| crystal | symmetry | functional | magnetic moment [μB/atom] |
|---|---|---|---|
| tetragonal Ba4Ca3 | I4/mmm | DFT-r2SCAN | 0.00 |